Computed values

Task: estimate the r2SCAN meta-GGA result for BaCa$_3$Zn$_2$(100) surface (P4mm) (outermost layer a half layer of Ca$_2$Zn, subsurface BaCaZn).
Answer: outward shift δz of outer Ca atoms with respect to mid-slab -0.19 Å and outward shift δz of outer Zn atoms with respect to mid-slab -0.12 Å

Q: What does r2SCAN+rVV10 give for KTlBr$_4$(010) surface (Pnna) (outermost layer a half layer of K, subsurface Br)?
A: The outward shift δz of outer K atoms with respect to mid-slab is -0.41 Å.

Q: What does r2SCAN meta-GGA give for Cr$_3$Si$_4$(101) surface (I4/mmm) (outermost layer Si, subsurface Cr, Si, Cr, Si and Cr)?
A: The outward shift δz of outer Si atoms with respect to mid-slab is -0.06 Å.

Q: What does r2SCAN meta-GGA give for YNi$_2$B$_2$(101) surface (C2/c) (outermost layer NiB, subsurface Y)?
A: The outward shift δz of outer B atoms with respect to mid-slab is -0.07 Å and the outward shift δz of outer Ni atoms with respect to mid-slab is -0.10 Å.

Task: estimate the r2SCAN meta-GGA result for antiperovskite MgNi$_3$C(111) surface (outermost layer a half layer of C, subsurface MgNi$_3$).
Answer: outward shift δz of outer C atoms with respect to mid-slab -0.31 Å

Task: estimate the r2SCAN meta-GGA result for the (101) face of NaUO$_2$(BO$_3$) (Pbcm) (outermost layer 2 O (out of NaO$_3$), subsurface O (out of OB), B (out of OB), NaO (out of NaO$_3$) and U).
Answer: outward shift δz of outer O atoms with respect to mid-slab -0.03 Å

Task: estimate the r2SCAN meta-GGA result for D019 WIr$_3$(10$\bar{1}$1) surface (outermost layer 2 Ir, subsurface WIr).
Answer: outward shift δz of outer Ir atoms with respect to mid-slab -0.14 Å

Q: What does r2SCAN meta-GGA give for BaNi$_2$Si$_2$(110) surface (Cmcm) (outermost layer 2 Si, subsurface BaNi$_2$)?
A: The outward shift δz of outer Si atoms with respect to mid-slab is -0.01 Å.

Q: What does r2SCAN+U give for the (100) surface of goethite (FeO(OH)) (Pnma) (ending in O over H)?
A: The outward shift δz of outer O atoms with respect to mid-slab is 0.06 Å.

Q: What does r2SCAN meta-GGA give for LaErS$_3$(10$\bar{3}$) surface (P2$_1$/m) (outermost layer S, subsurface Er, ErS, LaS and S)?
A: The outward shift δz of outer S atoms with respect to mid-slab is -0.07 Å.

Task: estimate the r2SCAN meta-GGA result for perovskite bismuth indate(010) surface (Pna2$_1$) (outermost layer O, subsurface O and O).
Answer: outward shift δz of outer O atoms with respect to mid-slab -0.22 Å

Q: What does r2SCAN+U give for FeVO$_4$·H$_2$O(010) surface (P$\bar{1}$) (outermost layer H (out of OH), subsurface O, H, O (out of OH) and Fe)?
A: The outward shift δz of outer H atoms with respect to mid-slab is -0.48 Å.

Q: What does r2SCAN meta-GGA give for Ca$_3$Al$_2$N$_4$(101) surface (C2/c) (outermost layer Al, subsurface N)?
A: The outward shift δz of outer Al atoms with respect to mid-slab is -0.43 Å.

Q: What does r2SCAN meta-GGA give for the (110) surface of Cu2MnGeSe4 (Pmn21) (ending in MnSe over CuSe)?
A: The outward shift δz of outer Mn atoms with respect to mid-slab is -1.05 Å and the outward shift δz of outer Se atoms with respect to mid-slab is 0.05 Å.

Task: estimate the r2SCAN meta-GGA result for LaCrOS$_2$(100) surface (Pnma) (outermost layer S, subsurface Cr).
Answer: outward shift δz of outer S atoms with respect to mid-slab -0.13 Å

Task: estimate the r2SCAN meta-GGA result for the (114) surface of CuGa3As2Se2 (P-4m2) (ending in CuGa3As2Se2 over CuGa3As2Se2).
Answer: outward shift δz of outer As atoms with respect to mid-slab 0.25 Å and outward shift δz of outer Cu atoms with respect to mid-slab -0.56 Å

Task: estimate the r2SCAN+rVV10 result for Ca$_2$Sb(001) surface (I4/mmm) (outermost layer Ca, subsurface Sb).
Answer: outward shift δz of outer Ca atoms with respect to mid-slab -0.10 Å

Task: estimate the r2SCAN meta-GGA result for the (10-10) surface of Ba6Y2Ti4O17 (P63/mmc) (ending in Ba2O4 (out of Ba4Ti4O6) over 2 O, Ba2Ti4O2 (out of Ba4Ti4O6) and 8 O).
Answer: outward shift δz of outer Ba atoms with respect to mid-slab -0.20 Å

Task: estimate the r2SCAN meta-GGA result for Rb$_2$Co$_3$S$_4$(101) surface (Ibam) (outermost layer S, subsurface S).
Answer: outward shift δz of outer S atoms with respect to mid-slab 0.02 Å

Q: What does r2SCAN meta-GGA give for the (001) surface of Ru2Ge3 (P-4c2) (ending in half a plane of RuGe2 over Ru)?
A: The outward shift δz of outer Ru atoms with respect to mid-slab is -0.16 Å and the outward shift δz of outer Ge atoms with respect to mid-slab is -0.19 Å.

Q: What does r2SCAN meta-GGA give for α-sodium antimony disulfide(010) surface (outermost layer Na, subsurface Sb)?
A: The outward shift δz of outer Na atoms with respect to mid-slab is -0.27 Å.

Task: estimate the r2SCAN meta-GGA result for L12-ordered NiPt$_3$(110) surface (outermost layer a half layer of NiPt, subsurface 2 Pt).
Answer: outward shift δz of outer Ni atoms with respect to mid-slab -0.28 Å and outward shift δz of outer Pt atoms with respect to mid-slab -0.21 Å

Q: What does r2SCAN meta-GGA give for CaAg$_2$(101) surface (Imma) (outermost layer 2 Ag, subsurface Ca)?
A: The outward shift δz of outer Ag atoms with respect to mid-slab is -0.02 Å.

Task: estimate the r2SCAN+rVV10 result for C$_8$H$_7$NdO$_9$(001) surface (P$\bar{1}$) (outermost layer O (out of HO), subsurface O, a half layer of C, H, H (out of HO) and HO).
Answer: outward shift δz of outer O atoms with respect to mid-slab -0.06 Å

Task: estimate the r2SCAN+rVV10 result for Ag$_2$CuVTe$_4$(001) surface (P$\bar{4}$2m) (outermost layer a half layer of Cu, subsurface 2 Te).
Answer: outward shift δz of outer Cu atoms with respect to mid-slab -0.39 Å